{"compound": "Y3IrGa3Sn2", "space_group": "P-62m", "method": "DFT (r2SCAN)", "volume-normalised absorption cross-section of a small spherical particle in water over 400–700 nm [μm²/μm³]": 10, "volume-normalised absorption cross-section of a small spherical particle in water over 700–1350 nm [μm²/μm³]": 2.5}
{"compound": "Mg2 Se4 Te1 Zn3", "space_group": "R3m", "system": "-2.4% uniaxial strain along [1-100]", "method": "DFT (PBEsol)", "calculated lowest direct bandgap [eV]": 0.356}
{"compound": "Mn1 Si2 Zr6", "space_group": "P-62m", "method": "DFT (r2SCAN)", "average volume per atom [Å3/atom]": 20}
{"compound": "Cu2 Ga3 Sr2", "space_group": "C2/m", "method": "DFT (r2SCAN)", "optical reflectivity R at 450 nm [%]": 43, "optical reflectivity R at 550 nm [%]": 57, "optical reflectivity R at 633 nm [%]": 61, "optical reflectivity R at 650 nm [%]": 61}
{"compound": "Mg2 O7 Zn5", "space_group": "Cm", "system": "neutral vacancy on the oxygen sublattice (site 4 of 7), 28-atom cell", "method": "hybrid DFT (HSE06)", "avg. 1NN radial relaxation around the defect (+ outward, − inward) [angstrom]": -0.114, "maximum change in position of a host atom [angstrom]": 0.218}
{"compound": "Co1 O6 Sr3 Y1", "space_group": "R-3c", "method": "r2SCAN+U", "one-dimensional rms displacement of Sr atoms at 298 K [angstrom]": 0.072, "one-dimensional rms displacement of Y atoms at 298 K [angstrom]": 0.061, "one-dimensional rms displacement of Co atoms at 298 K [angstrom]": 0.056, "one-dimensional rms displacement of O atoms at 298 K [angstrom]": 0.077}
{"compound": "La1 N1 Ni1 P1", "space_group": "P4/nmm", "system": "(100) slab, top layer La1 N1 Ni1 P1, then La1 N1 Ni1 P1", "method": "DFT (r2SCAN)", "surface energy [J/m²]": 1.6}
{"compound": "BaCa2LaRh", "space_group": "P4/mmm", "method": "DFT (r2SCAN)", "B0 [GPa]": 27}
{"compound": "Be1 Cu2 S4 Sn1", "space_group": "I-42m", "method": "r2SCAN + SOC", "remark": "The undoped crystal's own electrons and holes change the coefficient by 10 μV/K or more up to 10¹⁹ per cm³ at 600 K and up to 10²⁰ at 900 K, and the second set's often at heavier doping and lower temperature too. Those values, of which some even have their sign reversed, hang on the gap, and on giving electrons and holes the same relaxation time. r2SCAN usually makes a gap too narrow. HSE06 gives these bands a gap of 1.16 eV", "Seebeck tensor component Saa at room temperature without doping [μV K⁻¹]": -365, "Seebeck tensor component Saa at 600 K without doping [μV K⁻¹]": -212, "Seebeck tensor component Saa at 900 K without doping [μV K⁻¹]": -172, "intrinsic Scc(300 K) [μV K⁻¹]": -147, "intrinsic Scc(600 K) [μV K⁻¹]": 7, "intrinsic Scc(900 K) [μV K⁻¹]": 86}
{"compound": "I4/mcm Nb5Si3(100) on P42/nmc ZrO2(001)", "method": "r2SCAN+rVV10", "remark": "this method failed a lab check: work of separation", "interface separation energy [J/m²]": 2.02}
{"compound": "GdY3O6", "space_group": "C2", "method": "DFT (r2SCAN)", "shear modulus G [GPa]": 64.0, "elastic modulus [GPa]": 168, "lateral contraction ratio ν": 0.31, "mass per unit volume [g cm⁻³]": 5.71, "K [GPa]": 147, "AU": 0.11}
{"compound": "CaPd3Bi2", "space_group": "C2/m", "method": "DFT (r2SCAN)", "Pd–Bi nearest-neighbor distance [angstrom]": 2.70, "dNN(Pd–Pd) [angstrom]": 2.77, "Ca–Pd nearest-neighbor distance [angstrom]": 3.06}